Simulation summary

## Cd3Zn2(PO4)2 (space group P21/c)
r2SCAN+rVV10 results
net moment: 0.00 μB per atom

## YCH (space group C2/m)
r2SCAN with the coupling to phonons results
Sommerfeld coefficient γ in r2SCAN: 2.22 mJ/(mol K²)

## GaCuGe₂P₄ (space group Pc)
r2SCAN results
volume: 19.4 Å³ per atom

## MoO₈P₂ (space group P1)
r2SCANh results
energy of formation: -2.16 eV per atom

## BiLa₂Te (space group R-3m)
PBEsol with the coupling to phonons results
Sommerfeld coefficient γ: 5.47 mJ/(mol K²)

## AlAuLu (space group P-62m)
r2SCAN results
volume: 19.8 Å³ per atom

## InTe (indium(II) telluride), 2D form, double layer, interlayer rotation 180°, Te–Te eclipsed across the interface
optB86b-vdW results
calculated smallest direct gap: 1.214 eV

## Zr₂Mg₃Cl₂F₁₂ (space group C2/m)
r2SCAN results
density: 2.83 g/cm³
energy above competing phases: 36 meV/atom
cohesive energy: 5.22 eV/atom

## CuZr₂ (space group I4/mmm)
r2SCAN results
mean absorption of a small sphere in water from 700 to 1350 nm: 4.5 μm² per μm³
mean absorption of a small sphere in water from 400 to 700 nm: 13.6 μm² per μm³

## Al₃AgPtRh (space group P4mm)
PBEsol results
density of states within about 0.2 eV of the Fermi level: 0.357 states/eV per atom
Drude plasma energy (mean over directions): 5.271 eV
Drude plasma energy (in the basal plane): 5.786 eV
Drude plasma energy (along c): 4.047 eV
resistivity times mean free path, ρλ (mean over directions): 12.59 10⁻¹⁶ Ω m²
resistivity times mean free path, ρλ (in the basal plane): 10.33 10⁻¹⁶ Ω m²

## Cu₆RhIr (space group P-6m2)
LDA (VWN) results
density of states within about 0.2 eV of the Fermi level: 0.890 states/eV per atom

## ScNb4B6 (space group Cmmm)
r2SCAN results
density: 6.62 g/cm³
energy above competing phases: 0 meV/atom
cohesive energy: 6.95 eV/atom
states at Fermi level: 0.17 per eV per atom